Task: estimate the r2SCAN+rVV10 result for monoclinic ZnIn<sub>2</sub>Te<sub>4</sub> (zinc indium telluride) (P2/m, monoclinic).
Answer: bulk elastic modulus 31 GPa

Task: estimate the DFT (r2SCAN) result for rhombohedral MgGeB<sub>2</sub>O<sub>6</sub> (R-3, rhombohedral) (600 K).
Answer: median mean free path Λ of thermal energy carriers 16 nm, median group velocity of heat-carrying phonons 4.6 km/s and thermal-conductivity-weighted median phonon lifetime 3.3 ps

Task: estimate the DFT (r2SCAN) result for orthorhombic Zn<sub>2</sub>AuCa (Cmcm, orthorhombic).
Answer: closest Zn–Zn contact distance 2.51 Å, first-neighbor distance r(Au–Zn) 2.59 Å, first-neighbor distance r(Ca–Zn) 3.09 Å and first-neighbor distance r(Ca–Au) 3.11 Å

Q: What does HSE06 with spin–orbit coupling give for n-type carriers in orthorhombic SnSrS<sub>3</sub> (Pnma, orthorhombic)?
A: The max. power factor/τ (T = 300 K) is 9.0 ×10¹⁰ W/(m K² s), the max. power factor/τ (T = 600 K) is 21 ×10¹⁰ W/(m K² s) and the max. power factor/τ (T = 900 K) is 34 ×10¹⁰ W/(m K² s).

Task: estimate the r2SCAN+D3(BJ) result for InGaZnO4 (R3m).
Answer: relative permittivity ε<sub>r</sub> (electronic contribution, averaged over directions) 4.080 and isotropically averaged refractive index n(λ → ∞) 2.020
In experiments on InGaZnO4 (phase not stated), the electronic permittivity is 3.6.

Task: estimate the DFT (PBEsol) result for FrCsAt2 (P4/mmm) (+0.8% biaxial strain in the (001) plane).
Answer: lowest ω<sub>opt</sub>(Γ) (< 0 if imaginary) 29.83 cm-1, relative permittivity ε<sub>r</sub> (electronic contribution, averaged over directions) 3.935, isotropically averaged refractive index n(λ → ∞) 1.984 and birefringence (n<sub>e</sub> − n<sub>o</sub>) 0.000

Q: What does DFT (r2SCAN) give for monoclinic BaCdS<sub>2</sub>O<sub>8</sub> (C2/m, monoclinic)?
A: The mean Ba Bader volume is 25.3 Å3, the mean Cd Bader volume is 14.3 Å3, the mean S Bader volume is 3.6 Å3 and the mean O Bader volume is 16.2 Å3.

Q: What does r2SCAN+rVV10 give for rhombohedral ScP<sub>2</sub>S<sub>6</sub> (R3, rhombohedral)?
A: The optical reflectivity R at 450 nm is 22 %, the optical reflectivity R at 550 nm is 17 %, the optical reflectivity R at 633 nm is 15 % and the optical reflectivity R at 650 nm is 14 %.

Task: estimate the r2SCAN+rVV10 result for rhombohedral ordered PbHgSe<sub>0.5</sub>Te<sub>1.5</sub> (R-3m, rhombohedral).
Answer: formation enthalpy -0.26 eV atom⁻¹

Task: estimate the r2SCAN with spin–orbit coupling result for n-type carriers in tetragonal ordered Mg<sub>0.5</sub>Cd<sub>0.5</sub>SnP<sub>2</sub> (I-4, tetragonal).
Answer: max. power factor/τ (T = 300 K) 8.5 ×10¹⁰ W/(m K² s), max. power factor/τ (T = 600 K) 37 ×10¹⁰ W/(m K² s) and max. power factor/τ (T = 900 K) 71 ×10¹⁰ W/(m K² s)

Task: estimate the rev-vdW-DF2 result for hexagonal NbS<sub>2</sub> (niobium(IV) sulfide) (P6<sub>3</sub>mc, hexagonal).
Answer: formation enthalpy -1.18 eV atom⁻¹
Experimentally, NbS2 (phase not stated) has a formation enthalpy of -356 kJ/mol (298.15 K).

Q: What does DFT (r2SCAN) give for pyrite-type palladium disulfide?
A: The interband ε<sub>2</sub> at 3 eV is 8.1 and the interband ε<sub>2</sub> at 5 eV is 2.6.

Q: What does DFT (PBEsol) give for monoclinic HgCdBeSe<sub>3</sub> (Cm, monoclinic)?
A: The hole eff. mass (directional harmonic avg.) is 0.161 m₀, the G<sub>VRH</sub> is 21.88 GPa, the E<sub>VRH</sub> is 58.35 GPa, the polycrystalline Poisson's ratio ν (Hill average) is 0.334 and the polycrystalline longitudinal sound velocity is 3.690 km/s.

Task: estimate the r2SCAN+rVV10 result for amorphous Ge14S67Se19 (remark: a learned potential made the glass).
Answer: mass density 2.73 g/cm3

Q: What does DFT (r2SCAN) give for hexagonal NiLaSi (P-6m2, hexagonal)?
A: The ω<sub>p</sub> is 4.12 eV, the root-mean-square Fermi velocity is 4.31 ×10⁵ m/s, the λ × ρ<sub>0</sub> is 13.8 ×10⁻¹⁶ Ω m², the lowest Drude plasma frequency is 2.08 eV, the largest principal plasma frequency is 4.82 eV and the best-axis ρλ is 10.5 ×10⁻¹⁶ Ω m².

Q: What does r2SCAN+rVV10 give for a film of cubic CdO(100) on tetragonal AgAlTe<sub>2</sub>(101)?
A: The ideal work of separation (W<sub>sep</sub>) is 1.05 J/m², the shortest interfacial contact distance is 1.75 Å and the dipole potential step across the interface is -1.24 eV.

Task: estimate the DFT (r2SCAN) result for molybdenum incorporated on the titanium sublattice in CsCl-type RuTi (sublattice concentration 1/16).
Answer: unit cell dimension a 3.067 Å, average nearest-neighbor distance at the 8-coordinate dopant site 2.657 Å and per-atom volume change ΔV/V<sub>0</sub> 0.008 %

Q: What does r2SCAN with spin–orbit coupling give for monoclinic IrSbSe<sub>4</sub> (C2/m, monoclinic) (remark: The undoped crystal's own electrons and holes change the coefficient by 10 μV/K or more up to 10¹⁸ per cm³ at 600 K and up to 10¹⁹ at 900 K, and the second set's often at heavier doping and lower temperature too. Those values hang on the gap, and on giving electrons and holes the same relaxation time. r2SCAN usually makes a gap too narrow. HSE06 gives these bands a gap of 0.95 eV)?
A: The undoped thermopower S at 600 K with relaxation time inversely proportional to the DOS is 268 uV/K and the undoped thermopower S at 900 K with relaxation time inversely proportional to the DOS is 197 uV/K.

Task: estimate the DFT (r2SCAN) result for orthorhombic ordered MgHfSb<sub>0.75</sub>As<sub>0.25</sub> (Amm2, orthorhombic).
Answer: transverse elastic wave velocity in the polycrystal 2.344 km/s and elastic-constant Debye temperature T<sub>D</sub> 275.9 K

Q: What does DFT (r2SCAN) give for CrB-type calcium monosilicide?
A: The vibrational free energy at 50 K is 39 meV/atom, the vibrational free energy at 100 K is 37 meV/atom, the vibrational free energy at 200 K is 23 meV/atom, the vibrational free energy at 298 K is -1 meV/atom, the vibrational free energy at 600 K is -115 meV/atom and the vibrational free energy at 1000 K is -326 meV/atom.

Task: estimate the DFT (r2SCAN) result for the (100) surface of Ba3NF3 (P21/m) (ending in F over Ba).
Answer: surface energy σ 0.26 J/m²

Q: What does hybrid DFT (HSE06) give for V2SiO5 (P-1)?
A: The calculated energy gap is 2.99 eV.

Task: estimate the DFT (r2SCAN) result for orthorhombic SnCaBaO<sub>4</sub> (Cmcm, orthorhombic).
Answer: volume per atom 15.1 Å^3/atom

Task: estimate the r2SCAN+rVV10 result for monoclinic Pr<sub>3</sub>CCl<sub>5</sub> (C2/c, monoclinic).
Answer: VB1–VB2 splitting 0.00 eV